Simulation summary

| crystal | symmetry | system | functional | result |
|---|---|---|---|---|
| La₃Zn₃Ga₂ | Cmcm, orthorhombic | - | DFT-r2SCAN | second-order elastic constant C11 104 GPa; second-order elastic constant C12 43.1 GPa; second-order elastic constant C13 32.2 GPa; second-order elastic constant C22 89.9 GPa; second-order elastic constant C23 23.8 GPa; second-order elastic constant C33 97.0 GPa |
| EuRh2P2 | I4/mmm | neutral Rh vacancy, Rh-rich | DFT-r2SCAN | E_f 1.1 eV |
| BaAuCuZn | R3m, rhombohedral | - | DFT-HSE06 | calculated Eg 0.0 eV |
| SbAsO4 | I41/a | - | DFT-HSE06 | D_calc 5.968 g/cm^3; average nearest-neighbor distance ⟨dNN⟩ 1.808 Å; length of lattice vector a 5.025 Å; average distance from the Sb site to its 8 nearest neighbors 2.411 Å |